First-principles data

RhPd3Pt4 [Immm] was studied in r2SCAN, where its Rh 4d partial density of states at the Fermi level per eV per Rh atom equals 1.44, its Pd 4d partial density of states at the Fermi level per eV per Pd atom equals 1.17 and its Pt 5d partial density of states at the Fermi level per eV per Pt atom equals 0.96.

the LiTaO₃(101̄0)/Fe(110) interface was studied in r2SCAN+rVV10, where its interface distance d_int equals 1.59 Å.